Computed values

Crystal  Symmetry  System  Functional  Remark  Result
cubic InScBr6  Fm-3m  -  MS2  doubtful  hole mass (harmonic mean over directions) 1.192 m_e
monoclinic Sn4Cu2Ni  C2/m  +1% uniaxial deformation along [001]  PET-OMat-S (machine-learned potential)  without LO-TO splitting  highest zone-center phonon frequency 216 cm-1
Ni3Ge (111) [Pm-3m]/WSe2 (0001) [P63/mmc] stack  -  -  r2SCAN+rVV10  this method failed a lab check: work of separation  work of separation 0.761 J/m²
tetragonal CuCa2LiO4  P4/mmm  -  r2SCAN meta-GGA  -  mean electron effective mass 1.30 m_e
trigonal Ti3S4Te2  P3m1  -  rVV10  -  lowest optical phonon at the zone centre (negative if imaginary) 21.79 cm⁻¹
tetragonal PdMn2Ge  P4/mmm  -  PET-OMat-S (machine-learned potential)  -  lowest optical phonon at the zone centre (negative if imaginary) 140.4 cm⁻¹
orthorhombic Os3O6Br5Cl  Fmm2  +2% uniaxial deformation along [100]  r2SCAN+D3(BJ)  doubtful  energy relative to the unstrained cell 3.144 meV/atom
Ba2GeF8  C2/m  -  r2SCAN meta-GGA  -  energy above hull 19 meV/atom; cohesive energy 4.94 eV/atom; density 4.94 g/cm³